Calculated properties

## ZnRh₂Mg (space group Fm3̄m)
r²SCAN results
λ at the reflectance dip: 580 nm
R at the reflectance dip: 46 %

## Ni₂CaSb₂ (space group P4/nmm)
r²SCAN results
λ at the reflectance dip: 420 nm
R at the reflectance dip: 34 %